We ran DFT (r2SCAN) on sodium orthoniobate [I-42m] and found that its volume of the conventional unit cell is 253.8 Å³ and its number of atoms in the cell is 16.
We ran DFT (PBEsol) on CsCl-type TiFe and found that its volume of the conventional unit cell is 24.70 Å³ and its number of atoms in the cell is 2.
We ran DFT (PBEsol) on CoNiGe4 [R-3m] and found that its volume of the conventional unit cell (hexagonal axes, 18 atoms) is 266.2 Å³.
We ran DFT (r2SCAN) on Sc5Pd6Ga [Immm] and found that its volume of the conventional unit cell is 414.5 Å³ and its number of atoms in the cell is 24.
When HfMnAuRh [F-43m] is calculated with DFT (PBEsol), the volume of the conventional unit cell is 260.2 Å³ and the number of atoms in the cell is 16.
We ran hybrid DFT (HSE06) on WIr2Ni [I4/mmm] and found that its volume of the conventional unit cell (8 atoms) is 108.5 Å³.
When Hf3NbAl2C2 [P3m1] is calculated with DFT (r2SCAN), the volume of the conventional unit cell is 127.7 Å³ and the number of atoms in the cell is 8.
When SrPtGe3 [I4mm] is calculated with DFT (r2SCAN), the volume of the conventional unit cell is 205.9 Å³, the number of formula units Z is 2 and the volume per atom is 20.59 Å³.
We ran DFT (PBEsol) on zirconium carbosulfide MAX phase and found that its volume of the conventional unit cell is 120.1 Å³ and its number of atoms in the cell is 8.
We ran DFT (PBEsol) on Ru2RhNi2Al5 [R-3m] and found that its volume of the conventional unit cell (hexagonal axes, 30 atoms) is 378.5 Å³.
When SrPt4Ag [F-43m] is calculated with PET-OMAD-S (machine-learned potential), the volume of the conventional unit cell (24 atoms) is 432.1 Å³.
When InAl2As3 [P3m1] is calculated with PET-MAD-S 1.6 (machine-learned potential), the volume of the conventional unit cell (Z = 1) is 148.1 Å³ and the volume per atom is 24.68 Å³.